Computed values

* Fe7Ge3 (C2/m): r²SCAN energy above hull 61 meV/atom, cohesive energy 4.44 eV/atom, states at Fermi level 0.51 per eV per atom, unenhanced Sommerfeld coefficient 12.0 mJ/(mol K²), density 8.05 g/cm³
* HfPdGa (No. 190): r²SCAN vibrational entropy (50 K) 13.2 J/(mol K), vibrational entropy (100 K) 41.4 J/(mol K), vibrational entropy (200 K) 84.9 J/(mol K), vibrational entropy (298 K) 112.8 J/(mol K), vibrational entropy (600 K) 164.1 J/(mol K), vibrational entropy (1000 K) 201.9 J/(mol K)
* VAl (No. 65): PBEsol+DMFT electronic heat capacity coefficient γ 3.654 mJ/(mol K²)
* HfPtCo2Ni2 (Imm2), 1 + 1 superlattice: PBEsol+DMFT electronic heat capacity coefficient γ 71.22 mJ/(mol K²)
* V2TcCo3Si2 (No. 224), double counting: fixed, bands: pbesol, kelvin: 600: PBEsol+DMFT at 600 K with a fixed double counting magnetic ions' share of the states at the poorer edge of the gap by DMFT, taken as 0 if there is no gap or a wide band sets it 0.00 %, electronic heat capacity coefficient by DMFT 49.6 mJ/(mol K²)
* PrCuO3 (No. 167), under +3.38% shear between [11-20] and [0001]: PBEsol+DMFT electronic heat capacity coefficient γ 3.975 mJ/(mol K²)
* FeCo3B4 (No. 25): PBEsol+DMFT electronic heat capacity coefficient γ 16.512 mJ/(mol K²)
* Li2MgTl (No. 225): r²SCAN energy above hull 33 meV/atom, cohesive energy 1.96 eV/atom, states at Fermi level 0.29 per eV per atom, unenhanced Sommerfeld coefficient 2.72 mJ/(mol K²), density 5.35 g/cm³, formation energy with spin-orbit coupling -0.248 eV/atom
* LaTh5S6 (No. 12): r²SCAN energy above hull 7 meV/atom, cohesive energy 6.38 eV/atom, states at Fermi level 0.57 per eV per atom, unenhanced Sommerfeld coefficient 16.2 mJ/(mol K²), density 8.70 g/cm³, formation energy with spin-orbit coupling -2.086 eV/atom
* C3H5LiO2 (P21/c): r2SCAN+rVV10 isochoric heat capacity (50 K) 25 J/(mol K), isochoric heat capacity (100 K) 52 J/(mol K), isochoric heat capacity (200 K) 86 J/(mol K), isochoric heat capacity (298 K) 112 J/(mol K), isochoric heat capacity (600 K) 173 J/(mol K), isochoric heat capacity (1000 K) 214 J/(mol K)
* C78H22 glass (2.063 g/cm3): r2SCAN+rVV10 (remark: a learned potential made the glass) vibrational entropy at 300 K 0.625 k_B per atom, zero-point energy 197 meV/atom
* Sc4Ga2O (No. 139): r²SCAN energy above hull 41 meV/atom, cohesive energy 4.86 eV/atom, states at Fermi level 0.21 per eV per atom, unenhanced Sommerfeld coefficient 3.50 mJ/(mol K²), density 4.31 g/cm³
* LiMnO4 (No. 63): r²SCAN vibrational entropy (50 K) 9.6 J/(mol K), vibrational entropy (100 K) 33.0 J/(mol K), vibrational entropy (200 K) 80.4 J/(mol K), vibrational entropy (298 K) 118.8 J/(mol K), vibrational entropy (600 K) 204.0 J/(mol K), vibrational entropy (1000 K) 274.8 J/(mol K)
* WCo4Al (No. 164), (10-10) slab, 4.0 Å slab: PBEsol+DMFT electronic heat capacity coefficient γ 81.66 mJ/(mol K²)
* CoRh2Te4 (No. 12): r²SCAN energy above hull 67 meV/atom, cohesive energy 3.86 eV/atom, states at Fermi level 0.26 per eV per atom, unenhanced Sommerfeld coefficient 4.34 mJ/(mol K²), density 8.35 g/cm³, formation energy with spin-orbit coupling -0.326 eV/atom
* Ba4TeSeI2 (P2/m): r2SCAN+rVV10 energy above hull 6 meV/atom, cohesive energy 4.07 eV/atom, states at Fermi level 0.46 per eV per atom, unenhanced Sommerfeld coefficient 8.72 mJ/(mol K²), density 5.18 g/cm³, formation energy with spin-orbit coupling -1.933 eV/atom